DFT results

[r2SCANh] greenockite (cadmium sulfide): magnetic moment = 0.00 μB per formula unit
[LDA] SrCo2P2 (I4/mmm): net moment per formula unit = 0.18 μB
[HSE06] MnAsSe4 (P-1) (remark: another spin order may be lower): magnetic moment = 2.42 μB per formula unit
[TM] LaEuPo2 (P4/mmm) (remark: another spin order may be lower): total spin moment = 7.04 μB per formula unit
[r2SCAN] Hf5FeAg4 (P4/mmm) (remark: another spin order may be lower): magnetic moment = 1.52 μB per formula unit
[r2SCAN+rVV10] Hg17Te2 (P-3m1): magnetic moment per formula unit = 0.00 μB
[r2SCAN] Cu2GaBSe4 (I-4): total magnetic moment = 0.00 μB/formula unit
[HSE06] Na15Zr8O24F (Cm): magnetic moment = 0.00 μB per formula unit
[PBE] CsCl-type PdMn (remark: other calculations of this phase find no net moment): total magnetic moment per formula unit = 4.40 μB
[PBEsol] LaTi2BiO6 (Pmm2): magnetic moment = 0.32 μB per formula unit
[r2SCAN] ZrMnRu4Ga4 (P4/mmm): magnetic moment per formula unit = 0.00 μB
[r2SCAN] TiWCo6Al4 (Pmmm) (remark: another spin order may be lower): total magnetic moment = 4.11 μB per formula unit
[r2SCAN] Sc2Ga2S (R-3m): total magnetic moment = 0.00 μB/formula unit
[r2SCAN] Pd5InSe (P4/mmm): magnetic moment = 0.00 μB/formula unit
[PBEsol] NbV2MoO6 (R3) (remark: doubtful; another spin order may be lower): net magnetisation per formula unit = 2.85 μB
[PBE] vanadium nitride (VN) (R-3m): net moment per formula unit = 0.00 μB
[PBEsol] TaGa2Si (Cmmm): net moment per formula unit = 0.00 μB
[r2SCAN] Fr2TlYbF6 (Fm-3m): net moment = 1.0 μB/formula unit
[r2SCAN+U] Ca2CrTa2O8 (P-1): net moment per formula unit = 0.00 μB
[r2SCANh] NaCa7W8O31F (P1): magnetic moment = 0.00 μB/formula unit
[r2SCAN] Gd7ScNb8O32 (C2) (remark: the magnetic order is undecided): magnetic moment = 7.00 μB per formula unit
[PBE+U] Y2MoCrO7 (Imma) (remark: another spin order may be lower): magnetic moment = 4.00 μB/formula unit
[r2SCAN] VBi4Al7O18 (P2) (remark: another spin order may be lower): magnetic moment = 2.01 μB/formula unit
[PBEsol] LaRu2Ga2B (P4/mmm): total magnetic moment = 0.00 μB per formula unit